crystal	symmetry	theory	result
ordered LaZr0.5Ti0.5Si	#115	PBEsol+DMFT	Sommerfeld parameter γ 11.652 mJ/(mol K²)
SrAu2F8	#97	r²SCAN, quasi-harmonic to first order, at constant pressure, with the electrons' part, if any	r2SCAN-calculated heat capacity Cp at 300 K 236 J/(mol K)
TiCrSi	#62	r²SCAN	energy above the convex hull 10 meV/atom; cohesive energy E_c 4.82 eV atom⁻¹; density of states at the Fermi level 0.52 per eV per atom; γ_bare 3.69 mJ/(mol K²); mass per unit volume 5.01 g/cm³
ZrAu6Zn	#12	r²SCAN	energy above the convex hull 45 meV/atom; cohesive energy E_c 3.77 eV atom⁻¹; density of states at the Fermi level 0.33 per eV per atom; γ_bare 6.24 mJ/(mol K²); mass per unit volume 15.88 g/cm³; ΔE_f with SOC -0.328 eV atom⁻¹